beryllium diphosphide (C2/c, monoclinic); r2SCAN; hole Fröhlich polaron binding energy 2 meV; electron polaron binding energy (Fröhlich model) 2 meV
hafnium zirconate (P-1, triclinic); r2SCAN; hole Fröhlich polaron binding energy 292 meV; electron polaron binding energy (Fröhlich model) 234 meV
Ca2HfO4 (Pbam, orthorhombic); r2SCAN; hole Fröhlich polaron binding energy 361 meV; electron polaron binding energy (Fröhlich model) 175 meV